monoclinic ordered CaGe₀.₅Si₀.₅N₂ (C2)
functional: HSE06 hybrid DFT
calculated minimum direct energy gap: 4.03 eV
density: 3.46 g cm⁻³

La2TaON3 (I4mm)
functional: HSE06 hybrid DFT
calculated minimum direct energy gap: 1.79 eV

tetragonal Sr₂CrOsO₆ (strontium chromium osmium oxide) (P4/mcc)
functional: r2SCAN+U
calculated minimum direct energy gap: 1.05 eV

trigonal Ag₂SnTe₂ (silver tin telluride) (P-3m1)
functional: HSEsol
calculated minimum direct energy gap: 0.93 eV
density: 7.34 g cm⁻³
energy above the lowest-energy combination of other phases: 10 meV atom⁻¹

orthorhombic In₂GeI₄ (Pbam)
functional: HSE06 hybrid DFT
calculated minimum direct energy gap: 2.44 eV

HAsO2 (P21/c)
functional: HSE06 hybrid DFT
calculated minimum direct energy gap: 5.08 eV

orthorhombic KOCN (Ima2)
functional: HSE06 hybrid DFT
calculated minimum direct energy gap: 6.47 eV

monoclinic Ga₂S₃ (gallium sulfide) (C2/m), NSP calculation
functional: r2SCAN+rVV10
calculated minimum direct energy gap: 2.43 eV
expt.: Ga2S3 (α, monoclinic, Cc): optical gap 3.44 eV

tetragonal Li₂CrF₆ (lithium chromium fluoride) (P4₂/mnm)
functional: r2SCAN+U
calculated minimum direct energy gap: 0.99 eV

cubic AcPtSb (actinium platinum antimonide) (P2₁3)
functional: HSE06 hybrid DFT
calculated minimum direct energy gap: 0.21 eV

tetragonal Li₂MnSiO₄ (I-42m)
functional: r2SCAN meta-GGA
calculated minimum direct energy gap: 3.35 eV

LaCu(CN2)S (Cmcm)
functional: HSEsol
calculated minimum direct energy gap: 2.04 eV
density: 4.02 g cm⁻³

Ba4BiO2Br (P4mm)
functional: r2SCANh
calculated minimum direct energy gap: 0.48 eV
density: 5.57 g cm⁻³
energy above the lowest-energy combination of other phases: 57 meV atom⁻¹

Cs2RbYF6 (P21/c)
functional: HSE06 hybrid DFT
calculated minimum direct energy gap: 8.59 eV

monoclinic LiCH₃S (P2₁/m)
functional: HSE06 hybrid DFT
calculated minimum direct energy gap: 3.71 eV

Nb2O5 (C2)
functional: HSE06 hybrid DFT
calculated minimum direct energy gap: 3.99 eV
expt.: Nb2O5 (orthorhombic, Pbam): band gap 3.5 eV